Calculated properties

DFT-r2SCAN gives B2 ReTi an absorption cross section per unit volume of a small sphere in water from 400 to 700 nm of 13 μm²/μm³ and an absorption cross section per unit volume of a small sphere in water from 700 to 1350 nm of 5.6 μm²/μm³.

DFT-r2SCAN gives Sc4Zr5 [I4/mmm] an absorption cross section per unit volume of a small sphere in water from 400 to 700 nm of 18 μm²/μm³ and an absorption cross section per unit volume of a small sphere in water from 700 to 1350 nm of 5.2 μm²/μm³.

DFT-r2SCAN predicts that AuIrRh2 [No. 123] has an absorption cross section per unit volume of a small sphere in water from 400 to 700 nm of 9.4 μm²/μm³ and an absorption cross section per unit volume of a small sphere in water from 700 to 1350 nm of 1.7 μm²/μm³.

DFT-r2SCAN predicts that In8AgSr2 [No. 123] has an absorption cross section per unit volume of a small sphere in water from 400 to 700 nm of 12 μm²/μm³ and an absorption cross section per unit volume of a small sphere in water from 700 to 1350 nm of 2.4 μm²/μm³.